First-principles data

Calculations on a film of orthorhombic WTe<sub>2</sub>(001) on orthorhombic Cr<sub>3</sub>C(001) with r²SCAN+rVV10 yield a separation work of 1.74 J/m2, a minimum distance across the interface d<sub>min</sub> of 2.53 Å and a contact potential of 0.15 eV.